Simulation summary

## K8Bi3Ta5O24 (R3)
G0W0 from r2SCAN, with spin-orbit coupling where it matters, at 300 K results
electron DOS effective mass (G0W0): 1.12 m_0